Simulation summary

## GaSiCN in P3m1
DFT-r2SCAN results
lowest optical phonon at the zone centre (negative if imaginary): 200.0 cm⁻¹
mean linear thermal expansion coefficient at 300 K: 2.998 10⁻⁶/K
thermal expansion coefficient across the c axis at 300 K: 3.045 10⁻⁶/K
thermal expansion coefficient along the c axis at 300 K: 2.904 10⁻⁶/K
mean Grüneisen parameter at 300 K: 0.809
heat capacity at constant pressure at 300 K: 61.48 J/(mol K)